DFT results

Within LDA, Sc$_2$Ge$_2$O$_7$ (space group C2/c) is found to have an electron band mass of 0.56 mₑ.